Calculated properties

## Nb3Ni3C (space group No. 227)
PBEsol results
theoretical E_g: 0.00 eV

## Ca2Ru2GeSi (space group No. 99)
r²SCAN results
formation energy from the elements: -0.66 eV atom⁻¹

## HfFeSi (space group Pnma), (001) surface, ending in Hf over Si
r²SCAN results
displacement of surface hafnium atoms away from the middle of the slab: -0.07 Å

## C14H14N4S4 (space group No. 15)
r2SCAN + SOC results
valence-band spin splitting: 0.00 meV
α (VB spin splitting): 0.00 eV Å
conduction-electron spin splitting: 0.00 meV
spin-splitting strength α in the conduction band: 0.00 eV Å

## Cd(H2PO3)2·H2O (space group P-1)
r2SCAN+rVV10 results
elastic tensor component C11: 115 GPa
elastic tensor component C12: 28.7 GPa
elastic tensor component C13: 24.4 GPa
elastic tensor component C22: 43.4 GPa
elastic tensor component C23: 18.3 GPa
elastic tensor component C33: 70.2 GPa

## TaNb6Bi (space group Pm-3)
r²SCAN results
B_0: 173 GPa

## WRu4NiAl2 (space group No. 166), -1.2% biaxial strain in the (10-10) plane
r²SCAN results
lattice parameter a: 4.268 Å
unit-cell parameter c: 20.38 Å
density: 10.98 g/cm³
mean nearest-neighbour distance: 2.521 Å
shortest Ru–neighbor distance in the first coordination shell: 2.498 Å
distance from Ru to its farthest first-shell neighbor: 3.009 Å

## MoN (space group No. 194), at 3 GPa
vdW-DF-C09 results
theoretical E_g: 0.00 eV
lab value: MoN (hexagonal, ordered, P63mc) at ambient pressure: band gap 0 eV (a metal, no gap)

## SnSi6C7 (space group No. 44)
r²SCAN results
directionally averaged hole effective mass (harmonic mean): 0.616 m_e

## Cu3TaSe3S (space group No. 160), Cu/Ta site exchange, charge: 0
r²SCAN results
E_f (close antisite pair): 3.34 eV

## EuB2Se4 (space group I422)
r²SCAN results
EFG V_zz (Eu): 5.98 ×10²¹ V/m²
EFG asymmetry parameter η at the Eu site: 0.00
abs(C_Q) for Eu: 131 MHz
Eu NQR frequency ν_NQR (highest line): 39.2 MHz
EFG V_zz (B): 0.153 ×10²¹ V/m²
EFG asymmetry parameter η at the B site: 0.47

## CuAuF6 (space group No. 14)
r²SCAN results
B_0: 28 GPa

## NiZnAsBr (space group No. 156)
r2SCAN+rVV10 results
density: 6.25 g/cm³
energy above the convex hull of competing phases: 186 meV per atom
cohesive energy: 3.16 eV atom⁻¹
electronic DOS g(E_F): 0.21 per eV per atom

## Au8GaSb2 (space group C2/m)
r²SCAN results
EFG V_zz (Ga): 14.8 ×10²¹ V/m²
EFG asymmetry parameter η at the Ga site: 0.01
abs(C_Q) for Ga: 61.2 MHz
Ga NQR frequency ν_NQR (highest line): 30.6 MHz
EFG V_zz (Sb): -9.08 ×10²¹ V/m²
EFG asymmetry parameter η at the Sb site: 0.00

## In2Pb (space group C2/m)
PBEsol results
wavenumber of the lowest-lying optical phonon at the Brillouin zone centre (negative if imaginary): 40.08 cm^-1

## W2S3Se (space group No. 160), -3.6% biaxial strain in the (0001) plane
PET-MAD-S 1.6+D3(BJ) (machine-learned potential) results
strain energy: 45.70 meV per atom
average in-plane stress (tensile positive): -11.25 GPa

## Ba6Sc2W3O18 (space group No. 166), at 600 K
r²SCAN results
phonon frequency at which cumulative κ_lat reaches 50% of the total: 56 cm^-1
phonon frequency at which cumulative κ_lat reaches 90% of the total: 298 cm^-1

## Pb2SeS (space group No. 12)
PBEsol results
mean atomic volume: 27.0 Å³ per atom

## CaCoCrWSe6 (space group No. 2)
r²SCAN results
density: 6.13 g/cm³
energy above the convex hull of competing phases: 113 meV per atom
cohesive energy: 4.18 eV atom⁻¹
electronic DOS g(E_F): 0.11 per eV per atom

## Cd2GeSiP4 (space group No. 82)
r²SCAN results
elastic shear modulus: 41 GPa
E: 104 GPa

## Y2IrAuIn4 (space group No. 38)
r²SCAN results
interband part of Im ε(ω) at a photon energy of 3 eV: 15
interband part of Im ε(ω) at a photon energy of 5 eV: 7.2

## K2CeTe3O12 (space group R-3m)
r2SCAN shifted to the HSE06 gap results
direct-transition absorption onset at α = 1 × 10⁴ cm⁻¹: 3.76 eV
theoretical blueshift of the absorption onset from the bandgap: 0.31 eV
direct-transition absorption onset at α = 10 × 10⁴ cm⁻¹: 4.38 eV
direct absorption coefficient at 589 nm: 0.00 per μm
ideal PCE at 0.5 μm absorber thickness (direct transitions only): 0.6 %

## Mg5Zn2In4 (space group No. 55)
r²SCAN results
interband part of Im ε(ω) at a photon energy of 3 eV: 7.3
interband part of Im ε(ω) at a photon energy of 5 eV: 1.3

## Y2V2O7 (space group P-1)
r2SCAN+U results
elastic tensor component C24: 9.0 GPa
elastic tensor component C25: 10.6 GPa
elastic tensor component C26: 7.6 GPa
elastic tensor component C34: 1.9 GPa
elastic tensor component C35: -22.8 GPa
elastic tensor component C36: -10.9 GPa